DFT results

r2SCAN+rVV10 predicts that amorphous Zn-In-Sn-O (cation ratio Zn:In:Sn = 78:14:8) (remark: a learned potential made the glass) has a vibrational entropy at 300 K of 2.80 k_B per atom and a zero-point energy of 58.5 meV/atom.